Simulation summary

According to r2SCAN-L, BaF8Xe (P422, No. 89) (element: F) has a mean shielding of ¹⁹F of -65 ppm and a spread of ¹⁹F's shielding between its sites of 0 ppm.